| Formula | Space group | Method | Remark | Total spin moment per formula unit [μB] |
|---|---|---|---|---|
| potassium metagallate (KGaO2) | Pbca, No. 61 | DFT (r2SCAN) | - | 0.00 |
| RbTmSe2 | R-3m, No. 166 | DFT (PBEsol) | another spin order may be lower | 1.90 |
| CrV2O7 | C2, No. 5 | DFT (r2SCAN) | - | 2.0 |
| BiFeF6 | R-3 | r²SCAN+U | - | 0.00 |
| In3B4 | P-3m1, No. 164 | DFT (r2SCAN) | - | 0.00 |
| Ca3CoB | P4/nmm, No. 129 | DFT (r2SCAN) | - | 0.00 |
| Ta2Te3 | C2/m, No. 12 | rev-vdW-DF2 | - | 0.00 |
| BaY4Si5O17 | P21/m, No. 11 | DFT (r2SCAN) | - | 0.00 |